First-principles data

crystal	space group	case	method	core-level binding energy shift due to initial-state effects [eV]
La3 Nb1 O7	Cmcm, #63	XPS La 3d signal, reference: fcc lanthanum, in space group 225	r²SCAN	-3.64